Simulation summary

1. antifluorite Li2Te (Fm-3m): PBE unit cell volume 276.5 Å³, number of formula units Z 4
2. LaAuO2 (No. 58): HSE06 unit cell volume (8 atoms) 136.9 Å³
3. Al2Ir (P4/mmm): r2SCAN unit cell volume (Z = 1) 50.77 Å³
4. CdS (No. 187): LDA unit cell volume (Z = 1) 39.13 Å³, volume per atom 19.57 Å³
5. BaTi2SnO6 (No. 225): PBE unit cell volume 506.5 Å³, number of atoms in the cell 40, volume per atom 12.66 Å³
6. MoRu2Co (No. 25): r2SCAN conventional cell volume 105.1 Å³, number of formula units Z 2, volume per atom 13.13 Å³
7. AuCoO2 (No. 194): PBEsol unit cell volume (8 atoms) 86.22 Å³
8. LaZrRh2 (Pm-3m): r2SCAN+rVV10 volume of the unit cell (16 atoms) 319.4 Å³